r²SCAN predicts that Ga4Ir3La2Pt (P-4m2) has a reflectance (450 nm) of 53 %, a reflectance (550 nm) of 52 %, a reflectance (633 nm) of 49 % and a reflectance (650 nm) of 51 %.